Simulation summary

| Formula | Space group | Functional | Result |
|---|---|---|---|
| Pt(001) deposited on rutile-type SnO₂(101) | - | r2SCAN+rVV10 | interface distance d_int 1.60 Å |
| In₁₅Bi | P6̄m2 | DFT-r2SCAN | σ_abs/V for a small spherical nanoparticle in water at λ = 400–700 nm 3.4 μm²/μm³; σ_abs/V for a small spherical nanoparticle in water at λ = 700–1350 nm 0.91 μm²/μm³ |